{"compound": "AsBr6CuTl", "space_group": "C2, monoclinic", "method": "r2SCAN+rVV10", "conduction-band effective mass [m_0]": 5.00}